Computed values

| Crystal | Symmetry | Functional | Result |
|---|---|---|---|
| CaHP | Pnma | r²SCAN | volume of the unit cell 213.0 Å³; number of formula units Z 4 |
| K2PdAs2 | Cmcm | GGA-PBEsol | volume of the unit cell (Z = 4) 550.5 Å³; volume per atom 27.53 Å³ |
| Ti2CuH3 | P4/nmm | r²SCAN | volume of the unit cell (Z = 2) 103.4 Å³; volume per atom 8.620 Å³ |
| LiCdH2 | P4/mmm | r²SCAN | volume of the unit cell (4 atoms) 47.31 Å³ |